Calculated properties

r2SCAN gives Cd1 Cu2 Ge1 S2 Te2 (#5) a magnetic moment per formula unit of 0.00 μB.

r2SCAN predicts that HgInS2 (R-3m) has a net moment per formula unit of 0.00 μB.

r2SCAN predicts that Cr2 Cs1 F9 Rb2 (#194) has a net moment per formula unit of 0.00 μB.

r2SCAN predicts that Al2 C1 S1 (#166) has a net moment of 0.00 μB per formula unit.